Ag6TeO6 (R-3) | SevenNet-0 (machine-learned potential) (remark: doubtful: it relaxed to a cell whose proportions differ from the given one's by over 8%) | volume of the unit cell (hexagonal axes, Z = 3): 603.2 Å³
rock-salt CdS (Fm-3m) | DFT-PBEsol | volume of the unit cell (Z = 4): 157.4 Å³ | volume per atom: 19.67 Å³
VCuAl2 (P4/mmm) | SCAN | volume of the unit cell (4 atoms): 53.44 Å³
TaPd2Cu (I4/mmm) | DFT-PBEsol | volume of the unit cell (Z = 2): 114.3 Å³ | volume per atom: 14.29 Å³
ordered Sn0.25Si0.25Ge0.5 (Pmm2) | DFT-HSE06 | volume of the unit cell (8 atoms): 199.6 Å³
C16H15NO8 (P-1) | r²SCAN+rVV10 | volume of the unit cell: 698.4 Å³ | number of atoms in the cell: 80
Rh5B4 (P6_3/mmc) | DFT-r2SCAN | volume of the unit cell: 193.7 Å³ | number of formula units Z: 2 | volume per atom: 10.76 Å³
HfTiMnRh (F-43m) | DFT-r2SCAN | volume of the unit cell: 242.1 Å³ | number of formula units Z: 4
alpha-AlH3 | DFT-r2SCAN | volume of the unit cell (hexagonal axes, Z = 6): 200.2 Å³ | volume per atom: 8.340 Å³
Mg4ZnGa (P4/mmm) | DFT-r2SCAN | volume of the unit cell: 117.6 Å³ | number of formula units Z: 1
Ti2PtNiSi4 (Pm) | DFT-PBE | volume of the unit cell: 116.3 Å³ | number of atoms in the cell: 8
Nb4AlC2 (Cmcm) | r²SCAN+rVV10 | volume of the unit cell (28 atoms): 390.9 Å³ | volume per atom: 13.96 Å³
VTaC2 (P4mm) | DFT-r2SCAN | volume of the unit cell: 122.3 Å³ | number of atoms in the cell: 12 | volume per atom: 10.19 Å³
YSc2In2N5 (R-3m) | DFT-r2SCAN | volume of the unit cell (hexagonal axes, Z = 3): 375.3 Å³ | volume per atom: 12.51 Å³
La9Al5S21 (R3) | DFT-r2SCAN | volume of the unit cell (hexagonal axes, Z = 6): 4939 Å³
PtN2 (Pa-3) | DFT-HSE06 | volume of the unit cell (Z = 4): 109.4 Å³ | volume per atom: 9.119 Å³